Simulation summary

ScAl2N3 (P3m1, #156); DFT-r2SCAN; unit cell volume: 70.44 Å³; number of formula units Z: 1
KNaMo2O6 (P4/mmm, #123); DFT-r2SCAN; unit cell volume (10 atoms): 117.8 Å³